Simulation summary

Within HSE, SrCaNF (R3m, #160) is found to have a theoretical band gap of 2.85 eV.
Sr2InGaO5 (strontium indium gallium oxide) (Cmc21, #36) was studied in r²SCAN, where its ratio of bulk modulus to shear modulus equals 1.81, its longitudinal wave velocity equals 5.66 km s⁻¹, its shear wave velocity equals 3.19 km s⁻¹, its average acoustic velocity equals 3.55 km s⁻¹, its TD equals 443 K and its lower limit of lattice thermal conductivity equals 1.2 W/m·K.
Within r²SCAN, B1 scandium phosphide is found to have a bulk modulus B of 102 GPa.
A vacancy on the oxygen sublattice in silver tantalate (R-3c, #167) was studied in r2SCAN with HSE06 band edges (remark: further charges may be stable), where its zero-phonon line for hole capture in charge state 0 equals 2.64 eV, its relaxation energy for hole capture in charge state 0 equals 0.77 eV, its average phonon energy for hole capture in charge state 0 equals 45 meV, its lower-bound estimate of the Huang–Rhys parameter S for hole trapping in charge state 0 equals 17.4, its classical barrier for nonradiative hole capture in charge state 0 equals 1.12 eV and its vertical emission energy for radiative hole capture by the 0 state equals 1.86 eV.
Measurements on TcSi1.750 (alloy, P-4c2) find a density of 6.605 g/cm³ (X-ray). Within r²SCAN, Nowotny chimney-ladder Tc4Si7 is found to have a convex hull distance ΔE_hull of 13 meV atom⁻¹, an energy of cohesion of 5.80 eV per atom and a theoretical density of 6.58 g/cc.
Sr2NiPd6 (R-3m) (double counting: fixed, bands: r2scan, kelvin: 600) was studied in r2SCAN+DMFT at 600 K with a fixed double counting, where its percentage of magnetic-ion-derived states at the poorer edge of the DMFT gap Eg, reported as 0 if Eg is zero or set by a wide band equals 0.00 %.
Y2NiGe6 (yttrium nickel germanide) (Cmmm, #65) was studied in r²SCAN, where its N_4d(EF) of Y in states/(eV·Y atom) equals 0.43, its N_3d(EF) of Ni in states/(eV·Ni atom) equals 0.28, its N_4s(EF) of Ge in states/(eV·Ge atom) equals 0.028 and its N_4p(EF) of Ge in states/(eV·Ge atom) equals 0.23.
Sr2AuAs (strontium gold arsenide) (Fm-3m, #225) was studied in r2SCAN+rVV10, where its upper limit of the phonon spectrum equals 167 cm-1, its highest zone-center longitudinal optical phonon frequency equals 164 cm-1, its first moment of the normalized phonon density of states equals 94 cm-1, its Debye temperature from the mean lattice vibrational frequency equals 180 K, its largest gap in the vibrational density of states (VDOS) equals 13 cm-1 and its zero-point vibrational energy equals 17.4 meV atom⁻¹.
Sr4Pd3In intermetallic (Pmm2, #25) was studied in r²SCAN, where its density of states at the Fermi energy equals 0.41 per eV per atom.
C10H6N8 (P21/c, #14) was studied in r2SCAN+rVV10, where its convex hull distance ΔE_hull equals 371 meV atom⁻¹, its energy of cohesion equals 5.17 eV per atom and its theoretical density equals 1.68 g/cc.
Within r2SCAN+rVV10, Sc3Se2S2(001) surface (C2/m, #12) is found to have a WF of 4.32 eV.
Within r²SCAN, Ca3ZnO4 (calcium zinc oxide) (Pmn21, #31) is found to have a highest electromechanical coupling k² in the thickness-shear mode of 9.7 %, a thin-film piezo coefficient e31f (max.) of 0.81 C/m² and a highest piezoelectric harvester figure of merit of 5.9 GPa.
Within SCAN+rVV10, VCoSi (vanadium cobalt silicide) (R-3m, #166) is found to have a theoretical largest spacing between adjacent energy levels near the Fermi level of 0.222 eV and a theoretical occupied-unoccupied gap of 0.222 eV.
TiIrO4 (titanium iridium oxide) (Pc, #7) was studied in HSE, where its theoretical lowest direct bandgap equals 1.13 eV.
Nb4CoNi (I422) was studied in r²SCAN, where its ⟨ε2^inter⟩ (800–2500 nm) equals 63.
Within r2SCAN with HSE06 band edges, a film of PbTl on a-Al2O3 (remark: a learned potential made the glass; doubtful) is found to have a p-SBH of 4.481 eV.
Na3Sm5Rh5Ta3O24 (P21/m, #11) was studied in r²SCAN, where its static dielectric constant equals 31.6.
DyErO2S (P3m1) was studied in r²SCAN, where its electron band mass equals 0.67 m_0.
Within r2SCAN+rVV10, AsTeSe4(201) surface (C2/m, #12) (terminated by a half layer of Se over Se and As) is found to have a WF of 5.22 eV.
Zr3CoGa intermetallic (C2/m, #12) was studied in r²SCAN, where its maximum spin moment within an atomic sphere equals 0.63 Bohr magnetons.
Within r²SCAN, BaZn2Ga6 intermetallic (P4/mmm, #123) is found to have an unscreened plasma energy of the conduction electrons of 7.14 eV, a minimum unscreened plasma energy over polarizations of 3.30 eV, a lowest plasmon energy ħω_pl of 12.24 eV, a −Re(ε)/Im(ε) at a wavelength of 633 nm of 0.33, a solar absorptance of an opaque sample of 24 % and a visible light transmittance of a 10 nm film of 13 %.
Ti4Pd5Ag (P4/mmm) was studied in r²SCAN, where its silver electric field gradient (Vzz) equals -0.65 ×10²¹ V/m² and its EFG asymmetry parameter η at the Ag site equals 0.00.
Within r²SCAN, SrCaSn(PO4)2 (P21/m, #11) is found to have an average Sr Bader charge of 1.71 e, an average Ca Bader charge of 1.65 e, an average Sn Bader charge of 1.43 e, an average P Bader charge of 3.85 e and an average O Bader charge of -1.56 e.
Li2Si (lithium silicide) (R-3m, #166) was studied in r²SCAN, where its wavelength at the reflectance minimum equals 460 nm and its reflectivity at the dip equals 17 %.